TiFeZn in I4mm, no. 107
functional: r2SCAN
mean spins within spheres (Fe): 2.33 μB

HfTiMnIn in P4mm, no. 99
functional: r2SCAN
mean spins within spheres (Mn): 2.60 μB